First-principles data

crystal & space group & system & functional & remark & result \\
\hline
crystalline Mo3TaN4/a-ZrO2, with 4.5 interfacial O atoms per nm² & - & - & r²SCAN & a learned potential made the glass & work function of the parted electrode 5.947 eV \\
MgMnO6W & P42nm & - & r²SCAN+U & - & distance to the next valence band of its spin 0.30 eV \\
In2Te & C2/m & biaxial ε_∥ = -4.5%, (001) plane & HSE & doubtful & energy relative to the unstrained cell 18.07 meV/atom; mean in-plane stress, positive in tension -0.133 GPa \\
CaCu5In & R-3m & - & r²SCAN & metallic, and in good metals electrons carry most of the heat & bulk over shear modulus 2.73; longitudinal sound speed 4.48 km/s; transverse sound speed 2.22 km/s; mean sound speed 2.50 km/s; Debye temperature 298 K; minimum lattice thermal conductivity 0.80 W/(m K) \\
LiSrP & P-6m2 & - & r²SCAN & - & quadrupole coupling size (Sr) 34.9 MHz; highest NQR line (Sr) 5.81 MHz; field gradient Vzz (P) 1.23 ×10²¹ V/m²; field gradient's asymmetry (P) 0.00 \\
LaFeCoB2 & I-4m2 & neutral La-on-Fe antisite, 25-atom cell, from the pure elements & PET-OMat-S (machine-learned potential) & - & defect formation energy 5.55 eV \\
NSc3Si & Pm-3m & - & r²SCAN & metallic, and in good metals electrons carry most of the heat & bulk over shear modulus 1.36; longitudinal sound speed 8.27 km/s; transverse sound speed 5.04 km/s; mean sound speed 5.56 km/s; Debye temperature 654 K; minimum lattice thermal conductivity 1.6 W/(m K) \\
Ba3FeO9Ru2 & P63mc & - & r²SCAN+U & - & volume 13.4 Å³ per atom \\